Calculated properties

Formula, Space group, Case, Functional, Remark, Result
ordered Sb₂Se₀.₇₅S₂.₂₅, No. 2, "vacant S site (Va_S), Wyckoff position 2i (0.48, 0.81, 0.21)", HSE, further charges may be stable, (+2/0) defect level above the top of the valence band 1.06 eV; (+2/0) defect level below the bottom of the conduction band 0.62 eV
Bi₁₀Mo₃O₂₄, No. 5, vacant Mo site (Va_Mo), HSE, "further charges may be stable; From another starting structure this defect rearranged the whole cell, so a lower form exists, its energies are upper limits, and its levels may be wrong", (-3/-6) defect level above the top of the valence band 2.21 eV; (-3/-6) defect level below the bottom of the conduction band 1.61 eV
Cd2SeS, P3m1, interstitial Se, HSE, -, (+2/+1) defect level above the top of the valence band 0.33 eV; (+2/+1) defect level below the bottom of the conduction band 1.40 eV; (+1/0) defect level above the top of the valence band 0.45 eV; donor ionization energy (+1/0) 1.28 eV
Na₃SbO₃, No. 217, Sb self-interstitial (Sbᵢ), HSE, further charges may be stable, (+1/0) defect level above the top of the valence band 2.10 eV; donor ionization energy (+1/0) 1.99 eV; acceptor ionization energy (0/-1) 2.48 eV; (0/-1) defect level below the bottom of the conduction band 1.61 eV